[r2SCAN+U] BaK2MnO8V2 (P-3m1, #164): elastic tensor component C11 = 127 GPa, elastic tensor component C12 = 53.3 GPa, elastic tensor component C13 = 36.6 GPa, elastic tensor component C33 = 151 GPa, elastic tensor component C44 = 31.4 GPa, elastic tensor component C14 = -1.4 GPa
[r²SCAN] Pd8Ga2Ge (C2/m): imaginary part of the interband dielectric function at 3 eV = 11, imaginary part of the interband dielectric function at 5 eV = 6.1
[PET-MAD-S 1.6 (machine-learned potential)] Au4BaPd2 (I4/mmm, #139), (101)-oriented surface, 12.9 Å film: surface formation energy = 1.01 J/m2
[HSE] IrMo2Rh (I4/mmm, #139): atomic volume = 14.4 Å^3/atom
[r²SCAN] Mg6Ga5N (R-3c): imaginary part of the interband dielectric function at 0.5 eV = 71, imaginary part of the interband dielectric function at 0.75 eV = 31, imaginary part of the interband dielectric function at 1 eV = 22, imaginary part of the interband dielectric function at 1.25 eV = 22, imaginary part of the interband dielectric function at 1.5 eV = 24, imaginary part of the interband dielectric function at 2 eV = 29
[r2SCAN+rVV10] Cr2I2SSe (P2_1/m, #11): D_calc = 4.89 g/cm^3, signed distance to the hull of all other phases (positive above) = 10 meV per atom, E_coh = 3.50 eV atom⁻¹
[r²SCAN] MgNa2SnTe4 (I-4, #82) (remark: doubtful: it relaxed to a cell whose proportions differ from the given one's by over 8%): theoretical minimum direct band gap = 1.854 eV
[PET-OMat-S (machine-learned potential)] Ga2ZnZr (P4/mmm, #123): lowest ω_opt(Γ) (< 0 if imaginary) = 117.6 1/cm
[r²SCAN] SrTa4O11 (P6322), (11-20) surface: surface formation energy = 1.17 J/m2
[optB86b-vdW] rock-salt lithium iodide: bulk elastic modulus = 22 GPa; vs measured: bulk modulus 19.16 GPa (rock salt, single crystal, 295 K, adiabatic, ultrasonic pulse)
[r²SCAN] In2Pd5Ti (I4/mmm, #139) (remark: metallic, and in good metals electrons carry most of the heat): Pugh's ratio B/G = 2.68, speed of longitudinal sound waves = 4.76 km/s, shear-wave speed c_s = 2.38 km/s, mean sound speed = 2.67 km/s, Debye temperature (Θ_D) = 315 K, κ_ph,min = 0.83 W m-1 K-1
[r²SCAN] C2CuNa (P4/mmm, #123): splitting of the top two valence bands = 0.04 eV
[r2SCAN+rVV10 with HSE06 band edges] CdGa4Sb4Se (R3m, #160), Tb_{Cd}, in the growth that favours it most: defect formation energy at the valence band maximum (q = +1) = 1.44 eV, defect formation energy at the valence band maximum (q = 0) = 2.23 eV
[r²SCAN] AlGa5N2P4 (P3m1, #156), on the lattice of Ga5AlN2As4: lowest ω_opt(Γ) (< 0 if imaginary) = 52.28 1/cm
[r²SCAN] Sc3Fe2Si3 (Cmcm), dilute As solute (remark: it replaces Si; with a chemical potential of -1.07 eV for the replaced atom): heat of solution ΔH_sol from the pure element = -2.11 eV
[r²SCAN] CN (Pnnm), at 300 K: κ_L along a in a single 100 nm grain = 98 W m-1 K-1, κ_L ∥ b (within one 100 nm grain) = 80 W m-1 K-1, intragrain lattice thermal conductivity along c for a grain size of 100 nm = 210 W m-1 K-1
[r2SCAN with spin–orbit coupling] ordered Mg0.25Hg0.75Te (I-42m, #121), conduction-band electrons (remark: The undoped crystal's own electrons and holes change the coefficient by 10 μV/K or more up to 10¹⁸ per cm³ at 600 K and up to 10¹⁸ at 900 K, and the second set's often at heavier doping and lower temperature too. Those values hang on the gap, and on giving electrons and holes the same relaxation time. r2SCAN usually makes a gap too narrow. HSE06 gives these bands a gap of 0.54 eV): absolute Seebeck coefficient S(T = 600 K) at doping level N = 1e+18 cm⁻³ = -155 μV/K, absolute Seebeck coefficient S(T = 600 K) at doping level N = 1e+19 cm⁻³ = -83 μV/K
[r2SCAN+U] FeNa2O8RaV2 (C2/m, #12): atomic volume = 14.1 Å^3/atom
[PET-OMat-S (machine-learned potential)] Heusler Co2FeGe (Fm-3m, #225): bulk elastic modulus = 168 GPa
[r2SCAN+rVV10] film of LaCrO3(100) on Ge(110): work of separation (WoS) = 1.52 J/m2, shortest nearest-neighbour distance across the interface = 1.89 Å, interfacial dipole energy = -1.33 eV
[an estimate of Ce³⁺'s light (r2SCAN+U ΔSCF and a learned potential's force constants)] GdCl3 (Cmcm): Ce(III) luminescence Stokes shift (est.) = 0.27 eV, estimated FWHM of each of the two Ce³⁺ emission bands at 300 K = 201 meV
[r²SCAN] Al2Au4Mg3 (C2/m, #12): elastic tensor component C44 = 13.5 GPa, elastic tensor component C55 = 16.3 GPa, elastic tensor component C66 = 38.0 GPa, elastic tensor component C15 = -9.5 GPa, elastic tensor component C25 = 11.1 GPa, elastic tensor component C35 = -1.7 GPa
[r²SCAN] GaGeScZn (Pmmm, #47): formation energy per atom = -0.44 eV atom⁻¹
[r²SCAN] Ga5Mn2Sc (I4/mmm, #139), (101)-oriented surface, terminated by half a plane of Ga, with Ga and Mn beneath: vertical relaxation of surface gallium (negative towards the centre of the slab) = -0.08 Å
[PET-OMAD-S (machine-learned potential)] Ba2H5Ir (I4mm, #107): lowest ω_opt(Γ) (< 0 if imaginary) = 91.26 1/cm
[r²SCAN] Ga2HfPt (Cmcm, #63): L* value = 77, a* value = 2, CIELAB b* (+ yellow, − blue) = -1, chroma (C*_ab) = 2
[r2SCAN+rVV10] Y6GaTe3S2 (C2/m): average Bader volume per Y atom = 16.6 Å3, average Bader volume per Ga atom = 34.4 Å3, average Bader volume per Te atom = 39.2 Å3, average Bader volume per S atom = 28.7 Å3
[r2SCAN with HSE06 band edges] YIn/BAs(001) Schottky contact (remark: this method failed its lab check): Schottky barrier Φ_n = 1.30 eV, Schottky barrier Φ_p = 0.46 eV
[GGA-PBEsol] half-Heusler ScPtSb (F-43m), -3% biaxial strain in the (110) plane: lowest ω_opt(Γ) (< 0 if imaginary) = 158.5 1/cm, lattice thermal conductivity (κ_xx + κ_yy + κ_zz)/3 at 300 K = 15.57 W m-1 K-1, orientation-averaged phonon thermal conductivity at 300 K for isotopically pure material = 15.68 W m-1 K-1
[r²SCAN] potassium scandium molybdate (KScMo2O8) (P-3m1, #164): ion-clamped dielectric constant = 3.13, lattice contribution to the permittivity ε_latt = 5.22, refractive index = 1.77, double refraction = 0.075, electronic zero-frequency reflectivity R(0) = 0.077, electronic polarisability = 20.6 Å³ per formula unit
[DFT-LDA] AlNaS2 (C2/c, #15) (remark: doubtful: it relaxed to a cell whose proportions differ from the given one's by over 8%): bulk elastic modulus = 30 GPa
[r2SCAN+rVV10] Bi2Ge3Te6 (R3m): wavenumber shift per unit pressure of the highest-lying mode = 2.4 cm-1/GPa, Grüneisen parameter γ_i of the highest-wavenumber mode = 0.38, minimum Grüneisen coefficient of vibrational modes with wavenumbers of at least 50 cm-1 = 0.1, bulk modulus B = 30 GPa